Calculated properties

As12Ho5Ni16Zr3 [P-62m]; r²SCAN; ΔE_hull 0.0 meV per atom; electronic DOS g(EF) 0.49 per eV per atom; bare Sommerfeld coefficient 41.8 mJ/(mol K²); volumetric mass density 9.02 g/cc
amorphous Zr90Al10 oxynitride with 25% N; r2SCAN+rVV10 (remark: a learned potential made the glass); S_vib at room temperature 2.20 k_B per atom; ZPVE 70.2 meV per atom
Ni6SbSi [P4/mmm]; r²SCAN; ΔE_hull 32 meV per atom; cohesive energy (E_coh) 4.64 eV/atom; electronic DOS g(EF) 0.45 per eV per atom; bare Sommerfeld coefficient 8.56 mJ/(mol K²); volumetric mass density 9.07 g/cc; SOC-corrected formation energy -0.248 eV/atom
Ba2Nb15O32 [R-3]; r²SCAN; ΔE_hull 0.0 meV per atom; cohesive energy (E_coh) 6.80 eV/atom; electronic DOS g(EF) 0.20 per eV per atom; bare Sommerfeld coefficient 23.0 mJ/(mol K²); volumetric mass density 5.78 g/cc
trigonal barium silicide (BaSi2), at 2 GPa; GGA-PBEsol; lowest optical phonon frequency at Γ (imaginary shown as negative) 153.0 cm-1; isotropically averaged linear thermal expansion coefficient (TEC) at room temperature 8.871 ×10⁻⁶ K⁻¹; mode-averaged Grüneisen parameter at room temperature 1.088; heat capacity at room temperature under constant pressure 69.06 J/(mol K); entropy at 298.15 K 93.45 J/(mol K); vs experiment: BaSi2 (Pnma) at ambient pressure: linear thermal expansion coefficient 8.2 10⁻⁶/K (293 to 923 K)
Cu6Sn5 crystal; r²SCAN; ΔV/V on formation from the elements -5.93 %; heat of formation -40.8 kJ/mol; reaction energy for formation from competing phases 9.1 kJ/mol
Cu2FeNi [Pmm2]; r²SCAN; ΔE_hull 93 meV per atom; cohesive energy (E_coh) 4.24 eV/atom; electronic DOS g(EF) 0.54 per eV per atom; bare Sommerfeld coefficient 5.12 mJ/(mol K²); volumetric mass density 8.83 g/cc
CoAu2Zn5 [I4/mmm]; r²SCAN; ΔE_hull 63 meV per atom; cohesive energy (E_coh) 2.47 eV/atom; electronic DOS g(EF) 0.23 per eV per atom; bare Sommerfeld coefficient 4.32 mJ/(mol K²); volumetric mass density 11.29 g/cc; SOC-corrected formation energy -0.106 eV/atom
Pt4Cu2Ga [P1]; r²SCAN; ΔE_hull 76 meV per atom; cohesive energy (E_coh) 5.06 eV/atom; electronic DOS g(EF) 0.40 per eV per atom; bare Sommerfeld coefficient 6.65 mJ/(mol K²); volumetric mass density 16.34 g/cc; SOC-corrected formation energy -0.275 eV/atom
Zr3Co5B2 [P4/mbm]; r²SCAN; ΔE_hull 64 meV per atom; cohesive energy (E_coh) 5.72 eV/atom; electronic DOS g(EF) 0.45 per eV per atom; bare Sommerfeld coefficient 10.7 mJ/(mol K²); volumetric mass density 7.85 g/cc
Br6Cs2NaNi [P-3m1]; r2SCAN+U+rVV10; ΔE_hull 73 meV per atom; electronic DOS g(EF) 0.24 per eV per atom; bare Sommerfeld coefficient 5.6 mJ/(mol K²); volumetric mass density 4.38 g/cc
ordered Zr0.5Ti0.5TaSi [P4mm]; PBEsol+DMFT; Sommerfeld parameter γ 4.029 mJ/(mol K²)
Li4AlTcO6 [C2]; r²SCAN; ΔE_hull 31 meV per atom; cohesive energy (E_coh) 5.07 eV/atom; electronic DOS g(EF) 0.04 per eV per atom; bare Sommerfeld coefficient 1.1 mJ/(mol K²); volumetric mass density 4.00 g/cc
LaMgY [Cmcm]; r²SCAN; ΔE_hull 28 meV per atom; cohesive energy (E_coh) 3.31 eV/atom; electronic DOS g(EF) 0.92 per eV per atom; bare Sommerfeld coefficient 6.48 mJ/(mol K²); volumetric mass density 4.43 g/cc
Ca3Ge4Y3 [Amm2]; r²SCAN; ΔE_hull 88 meV per atom; cohesive energy (E_coh) 4.20 eV/atom; electronic DOS g(EF) 0.44 per eV per atom; bare Sommerfeld coefficient 10.3 mJ/(mol K²); volumetric mass density 4.46 g/cc
N4YZr3 [Pm-3m]; PET-OMAD-S (machine-learned potential); lowest optical phonon frequency at Γ (imaginary shown as negative) 189.5 cm-1; isotropically averaged linear thermal expansion coefficient (TEC) at room temperature 6.610 ×10⁻⁶ K⁻¹; mode-averaged Grüneisen parameter at room temperature 1.688; heat capacity at room temperature under constant pressure 159.28 J/(mol K); entropy at 298.15 K 150.16 J/(mol K)
AgIn6La [Cmmm]; r²SCAN; ΔE_hull 85 meV per atom; cohesive energy (E_coh) 2.89 eV/atom; electronic DOS g(EF) 0.46 per eV per atom; bare Sommerfeld coefficient 8.64 mJ/(mol K²); volumetric mass density 7.51 g/cc
anticotunnite dimagnesium silicide (Mg2Si); PET-MAD, by thermodynamic integration; Tm (universal MLIP) 1172 K; heat of fusion by a universal potential 56.1 kJ/mol; volume change on melting (universal potential) 7.3 %; vs experiment: Mg2Si (fluorite, Fm-3m): melting point 1085 °C (congruent)
Pt9Sb2Zn [P4/mmm]; r²SCAN; ΔE_hull 51 meV per atom; cohesive energy (E_coh) 5.07 eV/atom; electronic DOS g(EF) 0.38 per eV per atom; bare Sommerfeld coefficient 10.7 mJ/(mol K²); volumetric mass density 17.86 g/cc; SOC-corrected formation energy -0.221 eV/atom
Mg2Te3Zn [Cc]; first-order quasi-harmonic phonons in HSE06 (with r2SCAN's k-mesh correction); HSE06 bulk modulus (Reuss average) at room temperature 39.1 GPa; mean αL (HSE06, 300–1000 K) 7.2 ×10⁻⁶ K⁻¹; αL (directional avg., 300 K, HSE06) 6.6 ×10⁻⁶ K⁻¹; thermodynamic Grüneisen parameter at room temperature calculated with the HSE06 hybrid functional 0.65; constant-pressure heat capacity Cp at room temperature (HSE06) 142.8 J/(mol K); HSE06-calculated thermal pressure slope αV·KT at room temperature 0.79 MPa/K
(100) Ni5Pt4 surface [I4/mmm], 3.9 Å film; PBEsol+DMFT; Sommerfeld parameter γ 135.36 mJ/(mol K²)
Cr2O12P3 [R-3c]; r2SCAN+U; ΔE_hull 81 meV per atom; electronic DOS g(EF) 0.34 per eV per atom; bare Sommerfeld coefficient 13.8 mJ/(mol K²); volumetric mass density 3.03 g/cc
Co7Fe [P4/mmm]; r²SCAN; ΔE_hull 1 meV per atom; cohesive energy (E_coh) 4.77 eV/atom; electronic DOS g(EF) 0.85 per eV per atom; bare Sommerfeld coefficient 16.00 mJ/(mol K²); volumetric mass density 8.78 g/cc
Al2Ba2Zn [Immm]; r²SCAN; ΔE_hull 61 meV per atom; cohesive energy (E_coh) 2.76 eV/atom; electronic DOS g(EF) 0.58 per eV per atom; bare Sommerfeld coefficient 6.80 mJ/(mol K²); volumetric mass density 4.04 g/cc